* Ba8V7O22 (C2/m, monoclinic): r²SCAN+U (remark: the magnetic order is undecided) total spin moment per formula unit 7.00 μB
* MnFeNi4Ga2 (P4/mmm, tetragonal): HSE06 (remark: doubtful: it relaxed to a cell whose proportions differ from the given one's by over 8%) total spin moment per formula unit 9.60 μB
* CsPu(SO4)2 (R-3, rhombohedral): r²SCAN+U total spin moment per formula unit 5.00 μB
* AgZnGaTe3 (C222_1, orthorhombic): HSE06 total spin moment per formula unit 0.00 μB
* ThSi2PoO8 (I-4m2): r2SCAN total spin moment per formula unit 0.00 μB
* LuGaO (P4/nmm, tetragonal): r2SCAN total spin moment per formula unit 0.00 μB
* MnNiV2O7 (C2): PBE0 (remark: not the ground state) total spin moment per formula unit 7.00 μB
* KCrF6 (R-3, rhombohedral): r²SCAN+U (remark: the magnetic order is undecided) total spin moment per formula unit 1.00 μB
* K2Mn2US6 (C2/m, monoclinic): r2SCAN total spin moment per formula unit 10.00 μB
* K3P (P63/mmc): r²SCAN+rVV10 total spin moment per formula unit 0.00 μB
* CdCoO2 (R-3m, rhombohedral): r2SCAN (remark: other calculations of this phase find no net moment) total spin moment per formula unit 3.02 μB
* B2 GdMg (Pm-3m): r2SCAN total spin moment per formula unit 7.92 μB